Simulation summary

DFT (r2SCAN) run on tetragonal ErZn12 (No. 139) finished: modulus of rigidity (G) = 60.9 GPa, elastic modulus = 151 GPa, Poisson coefficient = 0.24, ρ = 8.12 g/cm^3, bulk modulus (K) = 96.2 GPa, universal anisotropy index (5G_V/GR + KV/KR − 6) = 0.18
DFT (r2SCAN) run on CuMgOF2 (P1) finished: E_form = -2.57 eV/atom
DFT (r2SCAN) run on FeHfTe (F-43m) finished: calculated band gap = 1.35 eV
DFT (r2SCAN) run on Mg2RhB6 (Pbam) finished: E_form = -0.30 eV/atom
DFT (r2SCAN) run on tetragonal PtIn4 (No. 123) finished: E_form = -0.33 eV/atom
DFT (r2SCAN) run on rhombohedral Ca4Au3 (No. 166) finished: E_form = -0.72 eV/atom
r2SCAN+rVV10 run on PtIn2(111)/Ir(111) finished: interface separation energy = 3.02 J/m^2, minimum atom–atom distance between film and substrate = 2.74 angstrom, contact potential difference = -1.49 eV
HSEsol run on Ag16Mg7PdSi8Se32 (P1) finished: volume = 24.3 Å3/atom
DFT (r2SCAN) run on Sc4CPS2 (P2/m) finished: R(450 nm) = 36 %, R(550 nm) = 36 %, R(633 nm) = 34 %, R(650 nm) = 33 %
DFT (r2SCAN) run on tetragonal Ca2Rh4ZnGe3 (No. 115) finished: bulk elastic modulus = 127 GPa
r2SCAN+rVV10 run on orthorhombic arsenic(III) fluoride (No. 33) finished: ratio of bulk modulus to shear modulus = 2.26, longitudinal acoustic velocity = 2.61 km s⁻¹, transverse acoustic velocity = 1.37 km s⁻¹, average sound velocity = 1.54 km s⁻¹, θ_Debye = 186 K, minimum lattice thermal conductivity κ_min = 0.49 W/(m·K)
r2SCAN+U run on monoclinic CeCuCl6 (No. 13) finished: volume = 25.4 Å3/atom
PBEsol + SOC run on rock-salt thorium monocarbide finished: phonon cutoff energy = 59 meV
DFT (r2SCAN) run on orthorhombic SrHfPt2 (No. 65) finished: lattice parameter along the a axis = 4.787 angstrom, lattice parameter b = 4.789 angstrom, c lattice constant = 7.472 angstrom, ρ = 12.72 g/cm^3, ⟨dNN⟩ = 2.926 angstrom, average distance between Hf and its 8 nearest neighbours = 2.797 angstrom
r2SCAN+U run on monoclinic SrTi3(BO3)4 (No. 5) finished: TCW = -4.5 K
DFT (LDA) run on MoSi2-type Cr2Al finished: DOS near EF (about ±0.4 eV) = 0.796 states/eV per atom
HSE06+BSE run on Sr2HfPtO6 (Fm-3m), at 5 GPa finished: median optical transition energy = 7.423 eV
DFT-PBEsol run on trigonal Li2LaScCd2Sb2As2 (No. 164) finished: modulus of rigidity (G) = 31 GPa, elastic modulus = 80 GPa
r2SCAN+rVV10 run on orthorhombic Sr3GeO (No. 74) finished: energy above the convex hull = 0.0 meV per atom, E_coh = 4.18 eV/atom, ρ = 4.60 g/cm^3
r2SCAN+rVV10 with HSE06 band edges run on monoclinic Ag2CdSiSe3S (No. 8), fluorine on the sulfur site (FS), in the growth regime where the defect forms most readily (remark: further charges may be stable) finished: ΔHf (EF = E_VBM + Eg/2) = 1.29 eV
DFT (r2SCAN) run on CaAuIn2 (Cmcm) finished: EFG Vzz (Ca) = 2.07 ×10²¹ V/m², Ca quadrupolar asymmetry parameter ηQ = 0.73, abs(CQ) for Ca = 2.04 MHz, highest Ca NQR frequency = 0.413 MHz, EFG Vzz (In) = 5.42 ×10²¹ V/m², In quadrupolar asymmetry parameter ηQ = 0.56
DFT (r2SCAN) run on monoclinic Y4Zr4N7 (No. 10) finished: modulus of rigidity (G) = 116 GPa, elastic modulus = 289 GPa
hybrid DFT (HSE06) run on triclinic C3H4N9O3Rb (No. 2) finished: calculated band gap = 3.63 eV
DFT (r2SCAN) run on monoclinic Y2Cu2Al3 (No. 12) finished: volume = 18.6 Å3/atom